Calculated properties

r²SCAN predicts that V3Al in Pm-3n (+1.5% uniaxial strain along [110]) has a near-Fermi-level density of states (DOS, window half-width ≈ 0.2 eV) of 1.465 states/eV per atom, a largest atomic spin magnetic moment of 0.000 μ_B, a strain energy per atom of 5.957 meV/atom and an axial stress under uniaxial loading (tensile positive) of 0.368 GPa.

HSE06 with spin–orbit coupling gives negative charge carriers (e⁻) in Ag3 S2 Sb1 Se2 in C2 a maximum power factor divided by relaxation time at 600 K with a Seebeck coefficient magnitude of at least 100 μV/K of 4.6 ×10¹⁰ W/(m K² s) and a maximum power factor divided by relaxation time at 900 K with a Seebeck coefficient magnitude of at least 100 μV/K of 8.9 ×10¹⁰ W/(m K² s).

r2SCAN+rVV10 gives Cs3Sm3NpS8 in R-3m an atomic volume of 31.6 A^3/atom.

PBEsol predicts that SrTa2O6 (strontium tantalum oxide) in P4/mmm (+1% biaxial strain in the (001) plane) has a strong optical absorption onset E_onset at 10 μm⁻¹ of 3.322 eV, a reflectance at 589 nm of 18.04 %, an index of refraction at 589 nm of 2.477, an optical constant k at λ = 589 nm of 0.000, an index of refraction at 193 nm of 0.992 and an optical constant k at λ = 193 nm of 1.397.

r2SCAN+rVV10 shifted to the HSE06 gap gives Cd3 Cl1 I2 P1 in Pm a computed absorption onset relative to the band gap of 0.15 eV, a direct absorption onset at α = 10 μm⁻¹ of 3.30 eV, a direct absorption coefficient at 589 nm of 0.00 per μm and a photovoltaic efficiency limit of a 0.5 μm film from direct optical transitions of 15.7 %.

r2SCAN+U shifted to the HSE06 gap predicts that K2FeF5·H2O in C2/c has a n (λ = 589 nm, E at 41° to a) of 1.45, a refractive index n_b at 589 nm of 1.45 and a principal index of refraction at λ = 589 nm with vibration direction 33° from c of 1.48.

HSE06 gives a (001)-oriented Ba5 Se4 Te1 surface in Immm (a half-occupied layer of BaTe termination above Se, from the bulk band edges) an E_vac − E_VBM of 5.24 eV.

HSE06 with spin–orbit coupling predicts that free holes in Ag2InGaTe4 (silver indium gallium telluride) in I-42m has a maximum power factor divided by relaxation time at 300 K of 4.8 ×10¹⁰ W/(m K² s), a maximum power factor divided by relaxation time at 600 K of 18 ×10¹⁰ W/(m K² s) and a maximum power factor divided by relaxation time at 900 K of 37 ×10¹⁰ W/(m K² s).

Boltzmann equation in r2SCAN+rVV10 gives CsNaGd2S4 (cesium sodium gadolinium sulfide) in R-3m (temperature: 300) (remark: without scattering by spins) an average κ_lat (r2SCAN+vdW, 300 K) of 3.5 W/mK, a smallest principal value of the lattice thermal conductivity tensor at 300 K from the Boltzmann transport equation with r²SCAN of 1.67 W/mK and a κ_L,max/κ_L,min at 300 K (r2SCAN, BTE) of 2.61.

r²SCAN predicts that LiIrSe2 (lithium iridium selenide) in R-3m (on the lattice of LiIrS2) has a lowest zone-center optical phonon frequency (negative if imaginary) of 172.9 cm-1.

r²SCAN gives Ba1 Bi1 Cl1 O2 in Cmcm a root-mean-square displacement of Ba along one axis at 0 K of 0.038 Å, a root-mean-square displacement of Bi along one axis at 0 K of 0.033 Å, a root-mean-square displacement of O along one axis at 0 K of 0.059 Å and a root-mean-square displacement of Cl along one axis at 0 K of 0.067 Å.

r²SCAN predicts that TaFe4Ru intermetallic in F-43m has a modulus of the Ta atomic spin moment with SO coupling of 0.47 μ_B, a modulus of the Fe atomic spin moment with SO coupling of 2.69 μ_B, a modulus of the Ru atomic spin moment with SO coupling of 1.35 μ_B and a net spin magnetic moment including spin–orbit interaction of 11.01 μB per formula unit.

PBEsol gives Ge2 La1 Ru2 Si4 Y1 in Amm2 (remark: without LO-TO splitting) a maximum zone-center phonon frequency (no LO-TO splitting) of 441 cm-1.

r2SCAN+rVV10 gives Na2CePuSe4 (sodium cerium plutonium selenide) in P2/m a shortest Pu–Se bond length of 2.93 Å, a shortest Ce–Se bond length of 2.97 Å and a shortest Na–Se bond length of 3.02 Å.

PET-OMat-S (machine-learned potential) predicts that Ba2CaTcO6 (barium calcium technetium oxide) in I4/m has a VRH shear modulus G of 56.32 GPa, a Young's modulus (Voigt–Reuss–Hill average) of 144.4 GPa, a stiffness matrix element C11 of 183.2 GPa, a stiffness matrix element C12 of 82.71 GPa, a stiffness matrix element C13 of 65.19 GPa and a stiffness matrix element C33 of 201.2 GPa.

PBEsol predicts that CoIr2Si4 (cobalt iridium silicide) in C2/m has a magnetic moment per atom of 0.05 Bohr magnetons per atom.